Task: estimate the r2SCAN meta-GGA result for Pd13Te2 (P-1, #2).
Answer: volume of the conventional unit cell (15 atoms) 238.0 Å³

Task: estimate the GGA-PBEsol result for Ga4Se3S2 (C2/m, #12).
Answer: unit-cell volume 356.7 Å³, number of atoms in the cell 18 and volume per atom 19.82 Å³

Task: estimate the HSE06+D3 result for hexagonal HoMnO3 (P6_3cm, #185).
Answer: unit cell volume (Z = 6) 358.5 Å³

Q: What does SevenNet-l3i5+D3(BJ) (machine-learned potential) give for In4NP3 (P-4m2, #115)?
A: The volume of the unit cell is 179.0 Å³ and the number of formula units Z is 1.

Task: estimate the HSEsol result for PdB (P4/nmm, #129).
Answer: unit-cell volume 43.09 Å³ and number of atoms in the cell 4

Task: estimate the GGA-PBEsol result for NbSiC2 (P6_3mc, #186).
Answer: conventional cell volume 97.06 Å³ and number of formula units Z 2

Q: What does DFT-LDA give for Cs2Sn2Cl3Br3 (P-4m2, #115)?
A: The unit cell volume is 346.9 Å³ and the number of formula units Z is 1.

Q: What does PET-OMat-S (machine-learned potential) give for In3Ga3As2P3Sb (Pm)?
A: The unit-cell volume is 313.0 Å³ and the number of formula units Z is 1.